Simulation summary

crystal & space group & system & functional & calculated E$_{g}$ [eV] & experiment \\
\hline
Cs2AgSbBr6 & P-3m1 & - & HSE06 & 3.00 & Cs2AgSbBr6 (double perovskite, Fm-3m): band gap = 1.64 eV (indirect) \\
zinc-blende cadmium selenide & - & - & DD-RSH-CAM with spin-orbit coupling & 1.88 & band gap = 1.7 eV (sphalerite, 300 K, direct) \\
zinc-blende ZnS & F-43m & at 7.5 GPa & GW (G₀W₀@PBEsol) & 3.74 & ZnS (β, zincblende, F-43m) at ambient pressure: band gap = 3.84 eV \\
cadmium metaarsenate (CdAs$_{2}$O$_{6}$) & P-31m & - & r2SCANh & 4.10 & - \\
K2CaZnF6 & Fm-3m & - & HSE06 & 7.75 & - \\
BiTaNF5 & P21/m & - & HSE06 & 4.05 & - \\
BAsO$_{3}$ & Cc & start: r²SCAN & GW (G₀W₀@r2SCAN) & 7.47 & - \\
MgZnO2 & P3m1 & +0.75% biaxial strain in the (0001) plane & LDA & 1.64 & Mg0.5Zn0.5O (alloy): band gap = 4.5 eV (film, metastable solid solution) \\